First-principles data

orthorhombic strontium thioaluminate in Cccm, no. 66, mobile holes (h⁺)
functional: r2SCAN+SOC
peak thermoelectric power factor per relaxation time at room temperature: 20 ×10¹⁰ W/(m K² s)
peak thermoelectric power factor per relaxation time at 600 K: 38 ×10¹⁰ W/(m K² s)
peak thermoelectric power factor per relaxation time at 900 K: 47 ×10¹⁰ W/(m K² s)

monoclinic Mg2TiTa2N6 (magnesium titanium tantalum nitride) in C2/m, no. 12, mobile holes (h⁺)
functional: r2SCAN+SOC
remark: The undoped crystal's own electrons and holes change the coefficient by 10 μV/K or more up to 10¹⁸ per cm³ at 900 K, and the second set's often at heavier doping and lower temperature too. Those values hang on the gap, and on giving electrons and holes the same relaxation time. r2SCAN usually makes a gap too narrow. HSE06 gives these bands a gap of 1.65 eV
(S²σ/τ)_max at room temperature subject to abs(S) ≥ 100 μV/K: 18 ×10¹⁰ W/(m K² s)